Computed values

HfVO4 [P2/c], temperature: 300 / HSE06 / 4ph share of the total scattering rate of heat-carrying phonons at 300 K (HSE06 phonon BTE) 4.0 % / phonon MFP at 50% of cumulative κL at 300 K from the HSE06 Boltzmann transport equation 39.1 nm